With DFT-PBEsol, we obtain for CsNaCdO2 in C2/m a cell volume of 372.6 Å³ and a number of atoms in the cell of 20.
Calculations on La6SbPSe4 in C2/m with PET-OMat-S (machine-learned potential) yield a cell volume (24 atoms) of 705.7 Å³.
With WC, we obtain for tetragonal Ga4PAsSb2 in I-4 a volume of the unit cell of 398.7 Å³ and a number of formula units Z of 2.
With DFT-HSE06, we obtain for SrMoF6 in P312 a unit cell volume of 138.0 Å³ and a number of atoms in the cell of 8.